{"compound": "SrLa2HfO6", "space_group": "R3", "method": "r²SCAN", "high-frequency relative permittivity": 4.03, "ionic dielectric constant": 14.7, "refractive index": 2.01, "birefringence": 0.056, "reflectivity below the band gap": 0.112, "optical polarizability [Å³ per formula unit]": 19.1}
{"compound": "wurtz-kesterite FeAg2SiS4", "method": "r²SCAN and HSE06", "high-frequency relative permittivity": 5.75, "ionic dielectric constant": 2.43, "refractive index": 2.40, "birefringence": 0.086, "reflectivity below the band gap": 0.169, "optical polarizability [Å³ per formula unit]": 24.4}
{"compound": "SnSr2O2S2", "space_group": "C2/m, No. 12", "method": "r²SCAN", "high-frequency relative permittivity": 4.69, "ionic dielectric constant": 12.7, "refractive index": 2.17, "birefringence": 0.249, "reflectivity below the band gap": 0.136, "optical polarizability [Å³ per formula unit]": 18.4}
{"compound": "γ-CaP2O6", "space_group": "Cc", "method": "HSE06", "high-frequency relative permittivity": 2.44, "refractive index": 1.56, "birefringence": 0.011, "reflectivity below the band gap": 0.048, "optical polarizability [Å³ per formula unit]": 9.15, "lab value": "CaP2O6 (tetragonal): refractive index = 1.588 (anisotropic crystal)"}